{"formula": "rhombohedral Ga3AlBN5", "sg": "#160", "xc": "PET-MAD-S 1.6 (machine-learned potential)", "unit-cell volume (hexagonal axes, Z = 3) [Å³]": 303.6}
{"formula": "HfCo2Ga", "sg": "Pm-3m", "xc": "DFT-LDA", "remark": "doubtful", "unit-cell volume (16 atoms) [Å³]": 206.9, "volume per atom [Å³]": 12.93}
{"formula": "tetragonal Au2ZnSiS4", "sg": "#121", "xc": "HSE06 hybrid DFT", "unit-cell volume (16 atoms) [Å³]": 329.5}
{"formula": "SnWS4", "sg": "Imma", "xc": "GGA-PBE", "unit-cell volume (24 atoms) [Å³]": 571.3}
{"formula": "CsRbLiDyBr6", "sg": "Pmmm", "xc": "GGA-PBEsol", "unit-cell volume [Å³]": 326.5, "number of atoms in the cell": 10}
{"formula": "GaAl2P2As", "sg": "I-4m2", "xc": "GFN1-xTB (tight binding)", "unit-cell volume [Å³]": 261.5, "number of formula units Z": 2, "volume per atom [Å³]": 21.80}
{"formula": "monoclinic Cu5(AsO4)3", "sg": "#15", "xc": "r2SCAN+U", "unit-cell volume [Å³]": 975.2, "number of atoms in the cell": 80, "volume per atom [Å³]": 12.19}
{"formula": "In2Ga2AsP2Sb", "sg": "P2", "xc": "PET-OMat-S (machine-learned potential)", "unit-cell volume [Å³]": 212.8, "number of formula units Z": 1}
{"formula": "monoclinic ordered In0.5Al0.5Sc2Sb3", "sg": "#8", "xc": "GGA-PBE", "unit-cell volume (24 atoms) [Å³]": 847.5}
{"formula": "tetragonal MnCdGe2As4", "sg": "#82", "xc": "r2SCAN meta-GGA", "unit-cell volume (Z = 2) [Å³]": 391.8}
{"formula": "V4CN3", "sg": "Pm-3m", "xc": "PET-OMat-S (machine-learned potential)", "unit-cell volume (8 atoms) [Å³]": 70.72}
{"formula": "fcc Fe", "sg": "Fm-3m", "xc": "EAM (force field)", "unit-cell volume [Å³]": 47.77, "number of atoms in the cell": 4}
{"formula": "BaPbTi2O6", "sg": "P4/mmm", "xc": "r2SCAN meta-GGA", "unit-cell volume [Å³]": 124.6, "number of formula units Z": 1}
{"formula": "rhombohedral ZnInSbTe", "sg": "#160", "xc": "r2SCAN+rVV10", "unit-cell volume (hexagonal axes, Z = 3) [Å³]": 379.2}
{"formula": "orthorhombic GeSi3C3Sn", "sg": "#25", "xc": "GFN1-xTB (tight binding)", "unit-cell volume (Z = 1) [Å³]": 110.1}
{"formula": "MgGa2Se4", "sg": "Fd-3m", "xc": "GGA-PBEsol", "unit-cell volume [Å³]": 1271, "number of formula units Z": 8}
{"formula": "monoclinic Dy11Co4SnGe5", "sg": "#8", "xc": "GGA-PBE", "unit-cell volume (42 atoms) [Å³]": 962.6}
{"formula": "tetragonal Cs5AuO2Se", "sg": "#123", "xc": "optB88-vdW", "unit-cell volume (9 atoms) [Å³]": 342.6}
{"formula": "monoclinic sodium chromium oxide", "sg": "#12", "xc": "SevenNet-l3i5 (machine-learned potential)", "unit-cell volume [Å³]": 85.99, "number of formula units Z": 2, "volume per atom [Å³]": 10.75}
{"formula": "orthorhombic NaLi5MnCl8", "sg": "#71", "xc": "GGA-PBE", "unit-cell volume (Z = 2) [Å³]": 586.9, "volume per atom [Å³]": 19.56}
{"formula": "Cd5Ag", "sg": "P-6m2", "xc": "HISS", "unit-cell volume [Å³]": 123.6, "number of atoms in the cell": 6}
{"formula": "rhombohedral TiW6Fe", "sg": "#166", "xc": "r2SCAN meta-GGA", "unit-cell volume (hexagonal axes, 24 atoms) [Å³]": 369.6, "volume per atom [Å³]": 15.40}
{"formula": "diamond-cubic elemental tin", "xc": "DFT-LDA", "unit-cell volume (8 atoms) [Å³]": 271.7}
{"formula": "monoclinic In3O2(OH)4F", "sg": "#11", "xc": "HSE06+D3", "unit-cell volume [Å³]": 284.2, "number of atoms in the cell": 28, "volume per atom [Å³]": 10.15}